r2SCAN predicts that Cs3(NH3)4F3 (space group No. 220) has an energy separation ΔE to the next valence band of 0.00 eV.
r2SCAN gives Cs2Pb2AsP (space group R3m) (1 + 1 superlattice) a computed electronic band gap of 0.69 eV.
r2SCAN predicts that CaAgMnCl6 (space group P-31c) has a magnetic transition temperature (MFA) of 275 K and a Weiss constant θ of 275 K.
r2SCAN+U gives BaWF6 (barium tungsten fluoride) (space group No. 12) an average Bader volume of Ba of 24.7 Å3, an average Bader volume of W of 11.3 Å3 and an average Bader volume of F of 14.7 Å3.
r2SCAN+U gives GaCrF6 (space group R-3) a site-projected magnetic moment of Cr of 2.42 μ_B.
r2SCAN+rVV10 predicts that Cr(N2H5)2(SO4)2 (space group No. 2) has an elastic tensor component C11 of 88.9 GPa, an elastic tensor component C12 of 44.0 GPa, an elastic tensor component C13 of 24.3 GPa, an elastic tensor component C22 of 64.0 GPa, an elastic tensor component C23 of 28.2 GPa and an elastic tensor component C33 of 81.4 GPa.
r2SCAN gives HfZr4Cu (space group P4/mmm) a compression modulus of 102 GPa.
r2SCAN+SOC gives electron carriers in GeSiSe3 (space group No. 12) (remark: The undoped crystal's own electrons and holes change the coefficient by 10 μV/K or more up to 10¹⁸ per cm³ at 900 K, and the second set's often at heavier doping and lower temperature too. Those values hang on the gap, and on giving electrons and holes the same relaxation time. r2SCAN usually makes a gap too narrow. HSE06 gives these bands a gap of 1.55 eV) a (S²σ/τ)_max at T = 600 K of 24 ×10¹⁰ W/(m K² s) and a (S²σ/τ)_max at T = 900 K of 43 ×10¹⁰ W/(m K² s).
r2SCAN+rVV10 shifted to the HSE06 gap predicts that CsK3Cu2As2 (cesium potassium copper arsenide) (space group No. 6) has an index of refraction at 589 nm along a principal axis tilted 30° from a of 2.54, a RI at 589 nm (47° from the c axis) of 2.99 and a refractive index along the b axis at 589 nm of 3.54.
r2SCAN+rVV10 predicts that K2MnCr2Te6 (potassium manganese chromium telluride) (space group No. 12) has a Mn quadrupolar coupling magnitude of 4.93 MHz, a maximum manganese nuclear quadrupole resonance (NQR) frequency of 1.44 MHz, a principal component of the electric field gradient at the chromium site of 0.82 ×10²¹ V/m², an electric field gradient asymmetry η at the chromium nucleus of 0.22, a Cr quadrupolar coupling magnitude of 2.97 MHz and a maximum chromium nuclear quadrupole resonance (NQR) frequency of 1.50 MHz.
r2SCAN predicts that 6H-perovskite Ba3LaIr2O9 has a magnetic moment of 0.07 μB/atom.
a dielectric-dependent hybrid+SOC predicts that SrTiO3/LaAl0.25Sc0.75O3, pseudomorphic on K0.5Ag0.5NbO3(001) has a band offset VBM(SrTiO3) − VBM(LaAl0.25Sc0.75O3) of 0.227 eV, a computed band gap E_g of SrTiO3 of 3.401 eV and a computed band gap E_g of LaAl0.25Sc0.75O3 of 6.298 eV.
r2SCAN+rVV10 with HSE06 band edges gives a magnesium-for-aluminum substitution (Mg_Al) in In3AlAs4 (indium aluminum arsenide) (space group No. 215) a transition level ε(0/-) measured from the VBM of 0.04 eV and a transition level ε(0/-) measured down from the CBM of 0.99 eV.
r2SCAN predicts that Mg2RhIrO6 (magnesium rhodium iridium oxide) (space group No. 146) has a shortest Ir–O bond length of 1.98 angstrom, a shortest Mg–O bond length of 1.99 angstrom and a shortest Rh–O bond length of 2.02 angstrom.
GLLB-SC gives Cd2HgZnTe4 (cadmium mercury zinc telluride) (space group No. 8) a hole effective mass (harmonic mean over directions) of 0.143 m_0.
r2SCAN predicts that Ba2CaNi3Sn3Ge6 (space group No. 42) has a formation energy per atom of -0.41 eV/atom.
r2SCAN+rVV10 gives C16H10CrO6S (space group P21/m) an effective mass of holes in the b direction of 5.1 m_0 and a m*_h (3° off [101]) of 8.4 m_0.
r2SCAN gives the (110) facet of half-Heusler TiCoSb (space group No. 216) (non-spin-polarized) a VBM depth below vacuum of 4.42 eV.
r2SCAN+rVV10 gives Fr2LiBiI6 (francium lithium bismuth iodide) (space group No. 225) a maximum iodine nuclear quadrupole resonance (NQR) frequency of 193 MHz.
PBEsol predicts that Mg2HfZrN4 (space group P2/m) has a lowest optical phonon frequency at Γ (imaginary shown as negative) of 110.9 cm^-1.
r2SCAN predicts that Cu2CdSiS4 (space group No. 121) has a vibrational contribution to the free energy at 50 K of 41 meV per atom, a vibrational contribution to the free energy at 100 K of 38 meV per atom, a vibrational contribution to the free energy at 200 K of 21 meV per atom, a vibrational contribution to the free energy at 298 K of -6 meV per atom, a vibrational contribution to the free energy at 600 K of -128 meV per atom and a vibrational contribution to the free energy at 1000 K of -348 meV per atom.
r2SCAN shifted to the HSE06 gap predicts that RbVO2(SO4)·3H2O (space group No. 4) has a static refractive index n(0) of 1.66, an electronic dielectric constant of 2.77, a refractive index at 589 nm of 1.69, a long-wavelength birefringence of 0.114, a birefringence at a wavelength of 589 nm of 0.122 and an Abbe number of 35.
PBEsol+DMFT at 300 K with a fixed double counting gives Hf3ZrCrFeAl6 (space group No. 156) (double counting: fixed, bands: pbesol, kelvin: 300) a share of the density of states projected onto magnetic ions at the poorer gap edge in dynamical mean-field theory (0 if there is no gap or a wide band sets it) of 0.00 %.
HSE06 predicts that SrPbTeO6 (space group No. 149) (at the lattice parameters of SrSnTeO6) has a computed direct gap E_g,dir of 3.957 eV.
r2SCAN+SOC gives Co5NiPt4 (space group Pmmm) a local orbital moment on Ni for spin quantisation along the c axis of 0.047 μ_B.
HISS gives CsBe4P3 (space group P4/mmm) (at 4 GPa) a computed electronic band gap of 1.58 eV.
r2SCAN+rVV10 with HSE06 band edges gives the cubic Cs2SnCl6 (110)/monoclinic Lu2WO6 (001) heterojunction a band offset VBM(Cs2SnCl6) − VBM(Lu2WO6) of -1.11 eV and a band offset CBM(Cs2SnCl6) − CBM(Lu2WO6) of -1.94 eV.
r2SCAN predicts that TiTaGeC (space group No. 187) has an elastic tensor component C11 of 243 GPa, an elastic tensor component C12 of 157 GPa, an elastic tensor component C13 of 159 GPa, an elastic tensor component C33 of 293 GPa and an elastic tensor component C44 of 143 GPa.
mBEEF gives KGdS2 (space group R-3m) a magnetic moment of 1.75 μB/atom.
HSE06 predicts that antimony replacing silicon at the sevenfold interface between CoSi2(001) and Si(001) (at a coverage of 1.69 × 10¹⁴ atoms cm⁻²) (remark: a nearly equal site gives another shift; an idealized interface; the same calculation in r2SCAN failed its lab check) has an electron injection barrier at the contact of 0.64 eV and a hole Schottky barrier height of 0.51 eV.
harmonic phonons (r2SCAN+U, with PBEsol+U's Born charges) gives Al3CrO6 (space group R3) a lowest ω_opt(Γ) (r2SCAN+U, < 0 if imaginary) of 291 cm^-1, a highest Γ-point phonon frequency without LO-TO splitting (r2SCAN+U) of 741 cm^-1, a minimum phonon frequency over cell-doubling q-points calculated with r2SCAN+U (negative values indicate imaginary modes) of 196 cm^-1, a largest imaginary phonon frequency (r2SCAN+U, reported as negative, 0 if none) of 0 cm^-1, a maximum phonon frequency (r2SCAN+U) of 831 cm^-1 and a centroid of the r2SCAN+U phonon DOS of 480 cm^-1.
r2SCAN+rVV10 predicts that NH4CaBr3 (space group No. 62) has a shortest N–H bond length of 1.02 angstrom, a shortest H–Br bond length of 2.43 angstrom and a shortest Ca–Br bond length of 2.82 angstrom.